Q: What does PET-OMAD-S (machine-learned potential) give for anti-Ruddlesden-Popper Sr₄P₂O (I4/mmm)?
A: The volume of the conventional unit cell is 358.5 Å³ and the number of atoms in the cell is 14.

Task: estimate the r2SCAN result for V₂Co₂GaSb (I4̄2d).
Answer: volume of the conventional unit cell 356.4 Å³, number of atoms in the cell 24 and volume per atom 14.85 Å³

Task: estimate the PBEsol result for ScBiS (P4/nmm).
Answer: volume of the conventional unit cell 137.5 Å³ and number of atoms in the cell 6

Task: estimate the PBEsol result for TiW (Cmmm).
Answer: volume of the conventional unit cell 62.57 Å³, number of atoms in the cell 4 and volume per atom 15.64 Å³